DFT results

- CaSO in Imm2, No. 44: LAK cell volume 111.3 Å³, number of atoms in the cell 6
- MnNiF4 in Cmmm, No. 65: HSE cell volume (12 atoms) 146.8 Å³, volume per atom 12.23 Å³
- TlMgAsCl6 in P312, No. 149: GGA-PBEsol cell volume 251.8 Å³, number of atoms in the cell 9, volume per atom 27.98 Å³
- In2NP in P3m1, No. 156: r²SCAN cell volume (Z = 1) 81.55 Å³, volume per atom 20.39 Å³
- Al4CdNi in C2/m, No. 12: WC cell volume (12 atoms) 213.1 Å³
- AgCuRbFrTe2 in C2/m, No. 12: r2SCAN+rVV10 cell volume (24 atoms) 814.2 Å³
- W2CoAl3 in R-3m: PET-OMAD-S (machine-learned potential) cell volume (hexagonal axes, Z = 3) 242.0 Å³
- cubic perovskite TaKO3: PET-OMat-S (machine-learned potential) cell volume 65.29 Å³, number of atoms in the cell 5
- covellite CuS in P63/mmc, No. 194: r2SCAN+rVV10 cell volume 198.6 Å³, number of atoms in the cell 12, volume per atom 16.55 Å³
- Zr2NbMoN4 in Pmm2: HSE cell volume (Z = 1) 87.49 Å³, volume per atom 10.94 Å³
- FeScNa2O4 in P2/m, No. 10: GGA-PBEsol cell volume (Z = 1) 88.65 Å³
- A15 Zr3Sn in Pm-3n: GGA-PBEsol cell volume (8 atoms) 172.8 Å³